PBEsol+DMFT run on Zr2IrRh3 (No. 166) finished: electronic specific-heat coefficient γ = 15.138 mJ/(mol K²)
PBEsol+DMFT run on CoNiCu (No. 99) finished: electronic specific-heat coefficient γ = 57.33 mJ/(mol K²)